Computed values

Al6TeO12 [R-3] by DFT-PBEsol → volume of the unit cell (hexagonal axes) 521.2 Å³, number of atoms in the cell 57
nickel hexathiohypodiphosphate [C2/m, no. 12] by PBE+D3(BJ) (remark: not the ground state) → volume of the conventional unit cell 353.8 Å³, number of atoms in the cell 20, volume per atom 17.69 Å³
Fe4Al3 [I4/mmm, no. 139] by MACE-MPA-0 (machine-learned potential) → cell volume (Z = 2) 177.1 Å³, volume per atom 12.65 Å³
BaS4O13 [C2/c, no. 15] by DFT-r2SCAN → unit cell volume 1051 Å³, number of atoms in the cell 72, volume per atom 14.60 Å³
Mg3MoN3 [Cmcm, no. 63] by DFT-PBEsol → cell volume V 321.3 Å³, number of atoms in the cell 28, volume per atom 11.47 Å³
1T-platinum(IV) selenide by optB86b-vdW → volume of the conventional unit cell 61.77 Å³, number of atoms in the cell 3
L12 YPt3 [Pm-3m] by DFT-PBEsol → cell volume 67.04 Å³, number of formula units Z 1
CsSnP [P4/nmm, no. 129] by MACE-MPA-0 (machine-learned potential) → volume of the unit cell 265.5 Å³, number of atoms in the cell 6
ZrNi4Au [F-43m, no. 216] by PET-OMat-S (machine-learned potential) → volume of the unit cell 318.0 Å³, number of formula units Z 4, volume per atom 13.25 Å³
Ba3HfPb2O9 [Amm2, no. 38] by DFT-PBEsol → unit cell volume (30 atoms) 457.2 Å³, volume per atom 15.24 Å³
Cu2Hg2O5 [P4/mmm, no. 123] by r2SCAN+rVV10 → conventional cell volume 104.0 Å³, number of atoms in the cell 9
LaNbO4 [Cmmm] by SCAN → cell volume 175.9 Å³, number of atoms in the cell 12
C12H8CdI2N2 [C2/c, no. 15] by r2SCAN+rVV10 → cell volume V (100 atoms) 1332 Å³
Mg2Zn3S4Se [Imm2, no. 44] by DFT-r2SCAN → volume of the unit cell (20 atoms) 428.3 Å³
Zr2Nb2Si3 [C2/m] by HISS → conventional cell volume 248.0 Å³, number of formula units Z 2
Ti2CoAl5 [C2/m, no. 12] by DFT (LDA) → unit cell volume (16 atoms) 231.4 Å³
Fe5Ir3 [Cmmm, no. 65] by DFT-r2SCAN → unit-cell volume (16 atoms) 211.2 Å³
InGaTe3 [P61] by DFT-r2SCAN → cell volume (Z = 6) 1035 Å³
SnGe2O6 [C2, no. 5] by DFT-r2SCAN → unit cell volume (18 atoms) 264.7 Å³
ordered CoGe0.5Si0.5 [P21/m, no. 11] by PET-OMat-S (machine-learned potential) → unit cell volume 100.1 Å³, number of atoms in the cell 8
tantalum(V) oxide [Pbam, no. 55] by SevenNet-l3i5 (machine-learned potential) → cell volume V 253.7 Å³, number of atoms in the cell 14
Pb2SrS3 [Immm] by DFT (LDA) → cell volume V 303.3 Å³, number of atoms in the cell 12
CsBiO3 [Pm-3m, no. 221] by DFT-PBEsol → volume of the unit cell 81.41 Å³, number of formula units Z 1
ZrPdIn2 [P4/mmm, no. 123] by r2SCAN+SOC → unit cell volume (Z = 1) 78.75 Å³